PET-MAD-S 1.6+D3(BJ) (machine-learned potential) gives Ba2SF2 [P-3m1] a unit cell volume of 123.5 Å³ and a number of atoms in the cell of 5.
r2SCAN+rVV10 gives spinel Co2VO4 a unit cell volume of 566.2 Å³, a number of formula units Z of 8 and a volume per atom of 10.11 Å³.
GGA-PBEsol predicts that BaZn2Al [R-3m] has a conventional cell volume (hexagonal axes, 12 atoms) of 290.7 Å³.
r2SCAN+rVV10 predicts that C21H24O11 [P1] has a unit cell volume of 528.1 Å³ and a number of atoms in the cell of 56.